Simulation summary

## N3Y2Zr2 (C2/m)
DFT-r2SCAN results
ħω_p: 2.71 eV
RMS Fermi velocity: 3.65 ×10⁵ m/s
ρ_0 × λ: 26.1 ×10⁻¹⁶ Ω m²
smallest principal plasma frequency: 2.40 eV
plasma frequency along the direction where it is highest: 3.07 eV
ρ_0λ along the best axis: 21.9 ×10⁻¹⁶ Ω m²